DFT results

BaCuO2 in Cmcm was studied in hybrid DFT (HSE06), where its formation energy equals -1.61 eV/atom.
delafossite PtCoO₂ was studied in DFT (r2SCAN), where its formation energy equals -1.10 eV/atom.
Th(BH4)3 in Fm-3c was studied in DFT (r2SCAN), where its formation energy equals -0.22 eV/atom.
Cu2Al in P-3m1 was studied in DFT (LDA) (remark: doubtful: it includes the strain energy of another functional's geometry), where its formation energy equals -0.21 eV/atom. As measured, Cu2Al (γ) has a formation enthalpy of -68.9 kJ/mol.
Cs₂Cu₃CrF₁₂ in R3̄m, #166 was studied in r2SCAN+U, where its formation energy equals -2.44 eV/atom.
Sc₂(NH₂)F₅ in C2, #5 was studied in DFT (r2SCAN), where its formation energy equals -3.08 eV/atom.
CaY2Ni4Ga2 in C2/m was studied in DFT (r2SCAN), where its formation energy equals -0.50 eV/atom.
Within DFT-PBEsol, CoNi₂ in C2/m, #12 is found to have a formation energy of -0.01 eV/atom.